Calculations on orthorhombic NdPdGe2 (Cmcm, no. 63) with r²SCAN yield an energy above the convex hull of 6 meV per atom, an electronic density of states at the Fermi level N(EF) of 0.33 per eV per atom, a bare linear specific-heat coefficient γb of 3.12 mJ/(mol K²) and a ρ of 8.04 g/cm³.
With r²SCAN, we obtain for 2H-CuInO2 (P63/mmc) a Cv(50 K) of 19.6 J/(mol K), a Cv(100 K) of 39.2 J/(mol K), a Cv(200 K) of 66.0 J/(mol K), a Cv(298 K) of 80.0 J/(mol K), a Cv(600 K) of 94.0 J/(mol K) and a Cv(1000 K) of 97.6 J/(mol K).
Calculations on trigonal SrZn2Sb2 (P-3m1, no. 164) with a learned potential, harmonic, at constant volume, without any electrons' part, on a structure that the potential relaxed and DFT didn't yield a harmonic heat capacity at 298 K by a learned potential of 121.0 J/(mol K).
With r²SCAN, we obtain for monoclinic Co3Ni2Pd2 (C2/m, no. 12) an energy above the convex hull of 66 meV per atom, an E_coh of 4.49 eV/atom, an electronic density of states at the Fermi level N(EF) of 0.81 per eV per atom, a bare linear specific-heat coefficient γb of 13.37 mJ/(mol K²) and a ρ of 9.87 g/cm³.
With r²SCAN, we obtain for orthorhombic CeCoSi2 (Cmcm, no. 63) an energy above the convex hull of 0.0 meV per atom, an E_coh of 5.24 eV/atom, an electronic density of states at the Fermi level N(EF) of 0.80 per eV per atom, a bare linear specific-heat coefficient γb of 7.56 mJ/(mol K²) and a ρ of 6.38 g/cm³.
Calculations on rhombohedral MgCoF6 (R-3, no. 148) with r2SCAN+U yield a Cv(50 K) of 20.8 J/(mol K), a Cv(100 K) of 62.4 J/(mol K), a Cv(200 K) of 124.8 J/(mol K), a Cv(298 K) of 156.0 J/(mol K), a Cv(600 K) of 186.4 J/(mol K) and a Cv(1000 K) of 194.4 J/(mol K).
With r2SCAN, harmonic, at constant volume, we obtain for hexagonal CaHoCd4 (P6/mmm, no. 191) a harmonic heat capacity at 298 K by r2SCAN of 146.4 J/(mol K).
Calculations on the (110) surface of IrRhIn2 (Fm-3m) (11.3 Å film) with PBEsol+DMFT yield a coefficient of the T-linear term in the electronic heat capacity of 4.112 mJ/(mol K²).